{"compound": "ZrMoN", "space_group": "Pmn21", "method": "GGA-PBEsol", "lowest q = 0 optical phonon frequency ν_opt (minus sign if imaginary) [cm^-1]": 127.5, "electron-phonon interaction constant lambda": 0.504, "electronic mean free path at room temperature [nm]": 3.992}
{"compound": "Hg₄Be₂TeSe₅", "space_group": "Cm", "system": "biaxially strained by -4.5% in the (001) plane, cell otherwise fixed", "method": "HSE06", "lowest q = 0 optical phonon frequency ν_opt (minus sign if imaginary) [cm^-1]": 25.70}
{"compound": "Sn3TeSe5", "space_group": "R3", "system": "+0.75% biaxial strain in the (0001) plane", "method": "rVV10", "lowest q = 0 optical phonon frequency ν_opt (minus sign if imaginary) [cm^-1]": 48.91}
{"compound": "GaCoSc₃", "space_group": "P6₃/mmc", "method": "MACE-MPA-0 (machine-learned potential)", "lowest q = 0 optical phonon frequency ν_opt (minus sign if imaginary) [cm^-1]": -82.89}
{"compound": "KBTiO₄", "space_group": "I4̄", "method": "GGA-PBEsol", "lowest q = 0 optical phonon frequency ν_opt (minus sign if imaginary) [cm^-1]": 30.53, "direction-averaged optical dielectric constant": 3.202, "n_avg (long-wavelength limit, mean over directions)": 1.790, "optical birefringence (extraordinary minus ordinary)": -0.006}
{"compound": "BaPdSiGe2", "space_group": "I4mm", "system": "+1% biaxial strain in the (100) plane", "method": "r²SCAN", "lowest q = 0 optical phonon frequency ν_opt (minus sign if imaginary) [cm^-1]": 106.0}
{"compound": "C₅H₆O₂", "space_group": "P2₁/c", "system": "at 3 GPa", "method": "r2SCAN+D3(BJ)", "lowest q = 0 optical phonon frequency ν_opt (minus sign if imaginary) [cm^-1]": 60.27}
{"compound": "MgCa₂PAs", "space_group": "Cmc2₁", "method": "PET-OMat-S (machine-learned potential)", "lowest q = 0 optical phonon frequency ν_opt (minus sign if imaginary) [cm^-1]": 92.16, "Tr(κL)/3 at room temperature [W/(m K)]": 2.746, "mean κ_lat of the monoisotopic crystal at room temperature [W/(m K)]": 2.769}
{"compound": "InSrAs", "space_group": "P6̄m2", "method": "PET-OMAD-S (machine-learned potential)", "lowest q = 0 optical phonon frequency ν_opt (minus sign if imaginary) [cm^-1]": -35.55}
{"compound": "HfPd6Zn", "space_group": "P4/mmm", "system": "+1.5% biaxial strain in the (001) plane", "method": "SevenNet-0 (machine-learned potential)", "lowest q = 0 optical phonon frequency ν_opt (minus sign if imaginary) [cm^-1]": 74.44}
{"compound": "AuGeP", "space_group": "R3m", "method": "r²SCAN", "lowest q = 0 optical phonon frequency ν_opt (minus sign if imaginary) [cm^-1]": 86.84}
{"compound": "C₈H₆I₄", "space_group": "P1̄", "system": "at 4.5 GPa", "method": "r2SCAN+D3(BJ)", "lowest q = 0 optical phonon frequency ν_opt (minus sign if imaginary) [cm^-1]": 37.33}
{"compound": "BiGa₂Sr", "space_group": "P4/mmm", "method": "HSE06", "lowest q = 0 optical phonon frequency ν_opt (minus sign if imaginary) [cm^-1]": -52.91}
{"compound": "Zr3Ti3Ga2P", "space_group": "P-62m", "method": "PET-OMat-S (machine-learned potential)", "lowest q = 0 optical phonon frequency ν_opt (minus sign if imaginary) [cm^-1]": 129.0}
{"compound": "Sn₃Si₂", "space_group": "Imm2", "system": "+1% [010] uniaxial strain", "method": "r²SCAN", "lowest q = 0 optical phonon frequency ν_opt (minus sign if imaginary) [cm^-1]": 39.86}
{"compound": "CuAgBa₂Te₂F₂", "space_group": "P4̄m2", "method": "r2SCAN+D3(BJ)-ATM", "lowest q = 0 optical phonon frequency ν_opt (minus sign if imaginary) [cm^-1]": 10.28, "direction-averaged optical dielectric constant": 5.920, "n_avg (long-wavelength limit, mean over directions)": 2.433}